BaY6Si3B6O24F2 (P3m1), holes / r2SCAN+SOC (remark: The holes are so heavy that they may hop rather than move in bands, which the calculation assumes) / Seebeck coefficient S at T = 900 K and doping concentration 1e+18 cm⁻³ 875 uV/K / Seebeck coefficient S at T = 900 K and doping concentration 1e+19 cm⁻³ 676 uV/K / Seebeck coefficient S at T = 900 K and doping concentration 1e+20 cm⁻³ 478 uV/K / Seebeck coefficient S at T = 900 K and doping concentration 1e+21 cm⁻³ 278 uV/K
Ag₃ScP₂O₈ (C2/m, monoclinic), valence-band holes / r2SCAN+SOC (remark: The holes are so heavy that they may hop rather than move in bands, which the calculation assumes) / Seebeck coefficient S at T = 900 K and doping concentration 1e+18 cm⁻³ 813 uV/K / Seebeck coefficient S at T = 900 K and doping concentration 1e+19 cm⁻³ 615 uV/K / Seebeck coefficient S at T = 900 K and doping concentration 1e+20 cm⁻³ 416 uV/K / Seebeck coefficient S at T = 900 K and doping concentration 1e+21 cm⁻³ 212 uV/K
titanium rhodium arsenide (TiRhAs) (F4̄3m, cubic), valence-band holes / HSE06+SOC / Seebeck coefficient S at T = 900 K and doping concentration 1e+18 cm⁻³ 741 uV/K / Seebeck coefficient S at T = 900 K and doping concentration 1e+19 cm⁻³ 543 uV/K / Seebeck coefficient S at T = 900 K and doping concentration 1e+20 cm⁻³ 348 uV/K / Seebeck coefficient S at T = 900 K and doping concentration 1e+21 cm⁻³ 171 uV/K
silver zinc tin telluride (Ag₂ZnSnTe₄) (I4̄, tetragonal), n-type conduction / HSE06+SOC / Seebeck coefficient S at T = 900 K and doping concentration 1e+18 cm⁻³ -424 uV/K / Seebeck coefficient S at T = 900 K and doping concentration 1e+19 cm⁻³ -321 uV/K / Seebeck coefficient S at T = 900 K and doping concentration 1e+20 cm⁻³ -171 uV/K / Seebeck coefficient S at T = 900 K and doping concentration 1e+21 cm⁻³ -69 uV/K